| compound | symmetry | theory | Coulomb pseudopotential μ* for a phonon energy of 25 meV |
|---|---|---|---|
| ScTe | P4/nmm | a calculation of the electrons' pair interaction (RPA screening on LDA's bands, with Morel-Anderson retardation) | 0.11 |